At the r2SCAN+U level, MgNiSiO4 [Pnma] shows a ΔE to next VB (same spin) of 0.00 eV.
At the r2SCAN meta-GGA level, MgRhPuO$_6$ [P$\bar{3}$1c] shows a ΔE to next VB (same spin) of 0.11 eV.
At the r2SCAN+U level, Li$_4$NiTaO$_6$ [C2] shows a ΔE to next VB (same spin) of 0.74 eV.
At the r2SCAN meta-GGA level, BaCrIO6 [P312] shows a ΔE to next VB (same spin) of 0.01 eV.
According to r2SCAN meta-GGA, BaSrTcO$_4$ [I4mm] has a ΔE to next VB (same spin) of 0.33 eV.
According to r2SCAN+U, LiAc$_3$Cr$_2$O$_9$ [C2] has a ΔE to next VB (same spin) of 0.01 eV.
At the r2SCAN+U level, Cs$_2$CoO$_3$ [Cmce] shows a ΔE to next VB (same spin) of 0.00 eV.
At the r2SCAN+U level, Sr$_2$FeSbO$_6$ [I4/m] shows a ΔE to next VB (same spin) of 0.16 eV.
At the r2SCAN+U level, CoP$_4$O$_{12}$ [P2$_1$] shows a ΔE to next VB (same spin) of 0.00 eV.
At the r2SCAN meta-GGA level, K$_2$TeF$_7$ [C2/c] shows a ΔE to next VB (same spin) of 2.50 eV.
At the r2SCAN+U+rVV10 level, RbCoBr$_3$ [P6$_3$/mmc] shows a ΔE to next VB (same spin) of 0.00 eV.
At the r2SCAN+rVV10 level, Rb$_2$FeSe$_2$ [Ibam] shows a ΔE to next VB (same spin) of 0.00 eV.
According to r2SCAN meta-GGA, KAgAlF$_6$ [C2] has a ΔE to next VB (same spin) of 1.04 eV and a depth of the opposite-spin valence-band top below the VBM of 0.33 eV.
According to r2SCAN+U, Ni$_{17}$O$_4$(AsO$_6$)$_2$(AsO$_4$)$_4$ [P2/m] has a ΔE to next VB (same spin) of 0.26 eV.
At the r2SCAN+U level, Ba2MnNbO6 [C2/c] shows a ΔE to next VB (same spin) of 0.66 eV.
According to r2SCAN+U, Na$_2$GaCrO$_4$ [P2/m] has a ΔE to next VB (same spin) of 0.07 eV.
At the r2SCAN meta-GGA level, Sr$_2$InRuO$_6$ [P2$_1$/c] shows a ΔE to next VB (same spin) of 0.12 eV.
At the r2SCAN+U level, CaMo$_2$O$_4$ [Fd$\bar{3}$m] shows a ΔE to next VB (same spin) of 0.00 eV.
According to r2SCAN+U, rhabdophane-type CePO$_4$ has a ΔE to next VB (same spin) of 0.00 eV and a depth of the opposite-spin valence-band top below the VBM of 0.02 eV.